Simulation summary

Calculations on tetragonal Pd<sub>2</sub>Rh<sub>5</sub>Ru [I4/mmm] with r2SCAN yield an optical absorption per unit volume of a small spherical particle in water between 400 and 700 nm of 6.8 μm²/μm³ and an optical absorption per unit volume of a small spherical particle in water between 700 and 1350 nm of 1.3 μm²/μm³.
Calculations on tetragonal Pt₂EuAs₂ [P4/nmm] with r2SCAN yield a main component V<sub>zz</sub> of the EFG tensor at Eu of -1.43 ×10²¹ V/m², an electric field gradient asymmetry η at the europium nucleus of 0.06, an absolute value of the nuclear quadrupole coupling constant of europium of 31.3 MHz and a highest-frequency Eu NQR line of 9.38 MHz.
With r2SCAN, we obtain for tetragonal Ga<sub>5</sub>AgS<sub>8</sub> [P-42m] a CBM effective mass of 0.27 m_0.
With DD-PBE0, we obtain for a Bi-on-Hg substitution (Bi<sub>Hg</sub>) in trigonal HgCdMg<sub>2</sub>Te<sub>4</sub> [P3m1] (1/4 substitution) (remark: doubtful: the k-mesh, or the interpolation on it, may be too coarse) a calculated width of the largest electronic gap close to E<sub>F</sub> of 0.888 eV, a net μ<sub>spin</sub> per cell of 0.000 μB and a maximum local spin moment of 0.000 μB.
Calculations on TiTaWRu [P4mm] with r2SCAN yield a volume per atom of 15.7 A^3/atom.
Calculations on the (211) surface of Ca4Al6O13 [I-43m] with r2SCAN (remark: may be polar) yield a specific surface energy of 1.79 J m⁻².
Calculations on P on Si's site next to P on Si's site in zinc-blende SiGe [F-43m] (an ordered alloy) with HSE06 (remark: P_Si–P_Si(+2) can rearrange into a lower defect; P_Si–P_Si can rearrange into a lower defect) yield a defect magnetic moment μ in the q = +2 state of 0 μB.
With r2SCAN+rVV10, we obtain for trigonal PtHfS<sub>3</sub>Te [P3m1] (uniaxial strain ∥ [0001]: +3%) a photon energy at which the absorption coefficient reaches 10 μm⁻¹ of 1.468 eV, a spectral reflectance at 589 nm of 36.26 %, a refractive index n (λ = 589 nm) of 3.445, an optical extinction coefficient at a wavelength of 589 nm of 1.364, a refractive index n (λ = 193 nm) of 2.329 and an optical extinction coefficient at a wavelength of 193 nm of 1.970.
Calculations on a P4<sub>1</sub>2<sub>1</sub>2 SiO<sub>2</sub>(101)/I-42d CuBS<sub>2</sub>(103) stack, lattice match 2 with r2SCAN+rVV10 yield a minimum atom–atom distance between film and substrate of 1.39 Å.
Calculations on tetragonal Al<sub>3</sub>ZnPt<sub>4</sub>Ce<sub>2</sub> [P-4m2] with PBEsol yield a volume per atom of 18.3 A^3/atom.
Calculations on cubic Rh<sub>7</sub>Cr [Fm-3m] with r2SCAN yield a net spin moment of 0.21 Bohr magnetons per atom.
Calculations on orthorhombic TcCsF<sub>5</sub> [Pmc2<sub>1</sub>] with r2SCAN yield a net spin moment of 0.00 Bohr magnetons per atom.
With r2SCAN, we obtain for tetragonal In<sub>2</sub>Ir<sub>3</sub>Mg [P4/mmm] a N(E<sub>F</sub>) of 0.20 per eV per atom.
With BEEF-vdW, we obtain for tetragonal AlInP<sub>2</sub> [I-42d] a calculated band gap E<sub>g</sub> of 1.76 eV. In the lab, Al0.5In0.5P (alloy, F-43m) shows a smallest direct gap of 2.61 eV (film, 6e+17 carriers per cm³, p-type cladding layer in laser structure, photoreflectance).
With r2SCAN, we obtain for hexagonal In<sub>2</sub>ZnRh [P6<sub>3</sub>/mmc] an unscreened plasma frequency of 5.20 eV, an RMS Fermi velocity of 9.51 ×10⁵ m/s, a ρλ of 17.5 ×10⁻¹⁶ Ω m², a smallest intraband plasma frequency of 3.94 eV, a max. plasma freq. of 5.72 eV and a resistivity scaling figure of merit ρλ for the best axis of 14.5 ×10⁻¹⁶ Ω m².
Calculations on orthorhombic IrRhLa [Imma] with r2SCAN yield an electron-phonon interaction constant λ<sub>el</sub>-ph of 0.31, a relative contribution of the three lowest phonon branches to λ of 20 %, a superconducting critical temperature T<sub>c</sub> of 0.00 K, a superconducting Tc from anisotropic theory of 0.00 K, a phonon-enhanced Sommerfeld coefficient of 3.5 mJ/(K² mol of formula units) and a N(E<sub>F</sub>) for both spins of 0.38 per eV per atom.
With r2SCAN, we obtain for monoclinic Sn<sub>2</sub>CoY<sub>2</sub> [C2/m] a volume per atom of 23.5 A^3/atom.
With r2SCAN, we obtain for monoclinic Ni<sub>7</sub>Sc<sub>3</sub>P<sub>4</sub> [C2/m] a Sc 3d projected DOS at the Fermi level (states/eV per Sc atom) of 0.44, a Ni 3d projected DOS at the Fermi level (states/eV per Ni atom) of 0.63 and a P 3p projected DOS at the Fermi level (states/eV per P atom) of 0.32.
Calculations on rhombohedral Ga<sub>4</sub>HgAs<sub>4</sub>Se [R3m] with SCAN+rVV10 yield a CBM effective mass of 0.03 m_0.
With r2SCAN, we obtain for trigonal NbTiC [P-3m1] (superlattice with a 4 + 4 repeat) a crystal density of 6.167 g/cc, a mean nearest-neighbour (NN) spacing of 2.154 Å, a unit cell dimension a of 3.099 Å, a length of lattice vector c of 19.79 Å, an avg. distance from Ti to its 3 NNs of 2.129 Å and an avg. distance from Nb to its 3 NNs of 2.188 Å.
Calculations on a Se self-interstitial (Se<sub>i</sub>) in tetragonal ZnMgSe<sub>2</sub> [P-4m2] with HSE06 (remark: further charges may be stable) yield a transition level ε(2+/0) measured from the VBM of 0.25 eV, a transition level ε(2+/0) measured down from the CBM of 2.69 eV, a transition level ε(0/2-) measured from the VBM of 2.92 eV and a transition level ε(0/2-) measured down from the CBM of 0.02 eV.
With DD-RSH-CAM, we obtain for interstitial Lu in Lu6WO12 [R-3] (remark: further charges may be stable) a transition level ε(3+/2+) measured from the VBM of 3.46 eV and a transition level ε(3+/2+) measured down from the CBM of 2.11 eV.
Calculations on tetragonal CdLiFrSe<sub>2</sub> [I-4m2] with r2SCAN+rVV10 yield a main component V<sub>zz</sub> of the EFG tensor at Fr of -4.22 ×10²¹ V/m², an electric field gradient asymmetry η at the francium nucleus of 0.00, a main component V<sub>zz</sub> of the EFG tensor at Li of -0.025 ×10²¹ V/m², an electric field gradient asymmetry η at the lithium nucleus of 0.00, an absolute value of the nuclear quadrupole coupling constant of lithium of 0.024 MHz and a highest-frequency Li NQR line of 0.012 MHz.
Calculations on the tetragonal PdHf<sub>2</sub> (001) surface [I4/mmm] (top layer Pd, then Hf) with r2SCAN yield a work function φ of 4.54 eV.
With r2SCAN, we obtain for La3Cu9Ga2 [Immm] a per-atom electron population of the occupied La(5d) states of 2.5, an E<sub>F</sub>-referenced center of mass of the occupied La 5d partial DOS of -2.52 eV, a per-atom electron population of the occupied La(4f) states of 0.2, an E<sub>F</sub>-referenced center of mass of the occupied La 4f partial DOS of -1.91 eV, a per-atom electron population of the occupied Cu(3d) states of 9.7 and an E<sub>F</sub>-referenced center of mass of the occupied Cu 3d partial DOS of -3.13 eV.
With r2SCAN, we obtain for tetragonal ZnNiHf<sub>2</sub>N [P4/nmm] a per-atom electron population of the occupied N(2p) states of 4.1 and an E<sub>F</sub>-referenced center of mass of the occupied N 2p partial DOS of -5.53 eV.
Calculations on a sheet of trigonal Nb<sub>3</sub>TeI<sub>7</sub> [P3m1] (1-layer-thick film) with r2SCAN+D3(BJ) yield an energy of cleavage of 0.30 J m⁻².
Calculations on holes in orthorhombic cesium pertechnetate (CsTcO<sub>4</sub>) [Pnma] with HSE06+SOC (remark: The holes are so heavy that they may hop rather than move in bands, which the calculation assumes) yield a (PF/τ)_max (300 K) of 7.0 ×10¹⁰ W/(m K² s), a (PF/τ)_max (600 K) of 6.9 ×10¹⁰ W/(m K² s) and a (PF/τ)_max (900 K) of 6.5 ×10¹⁰ W/(m K² s).
With r2SCAN, we obtain for Sr2Zn4Ga3Ge [P-4m2] a per-atom electron population of the occupied Zn(3d) states of 9.9, an E<sub>F</sub>-referenced center of mass of the occupied Zn 3d partial DOS of -7.46 eV, a per-atom electron population of the occupied Ga(4s) states of 1.6, an E<sub>F</sub>-referenced center of mass of the occupied Ga 4s partial DOS of -6.19 eV, a per-atom electron population of the occupied Ga(4p) states of 3.1 and an E<sub>F</sub>-referenced center of mass of the occupied Ga 4p partial DOS of -2.34 eV.
With HSE06+SOC, we obtain for electrons in tetragonal Ga<sub>2</sub>BiS<sub>4</sub> [P4/nnc] a thermoelectric power at 900 K and a carrier density of 1e+18 cm⁻³ of -711 μV K⁻¹, a thermoelectric power at 900 K and a carrier density of 1e+19 cm⁻³ of -513 μV K⁻¹, a thermoelectric power at 900 K and a carrier density of 1e+20 cm⁻³ of -313 μV K⁻¹ and a thermoelectric power at 900 K and a carrier density of 1e+21 cm⁻³ of -102 μV K⁻¹.
With r2SCAN+SOC, we obtain for monoclinic CoSb2 [P21/c] (remark: The undoped crystal's own electrons and holes change the coefficient by 10 μV/K or more up to 10²⁰ per cm³ at 300 K, up to 10²⁰ at 600 K and up to 10²¹ at 900 K, and the second set's often at heavier doping and lower temperature too. Those values, of which some even have their sign reversed, hang on the overlap, and on giving electrons and holes the same relaxation time. HSE06 gives these bands no gap) a 300 K intrinsic carrier concentration of 1.3e+20 cm⁻³, a 600 K intrinsic carrier concentration of 2.2e+20 cm⁻³ and a 900 K intrinsic carrier concentration of 3.5e+20 cm⁻³.
With r2SCAN, we obtain for orthorhombic LuK<sub>3</sub>Si<sub>3</sub>O<sub>9</sub> [Pmn2<sub>1</sub>] a per-atom electron population of the occupied Si(3p) states of 0.9, a mean energy of the filled silicon 3p states measured from the valence band edge of -3.94 eV, a per-atom electron population of the occupied O(2p) states of 5.2 and a mean energy of the filled oxygen 2p states measured from the valence band edge of -2.19 eV.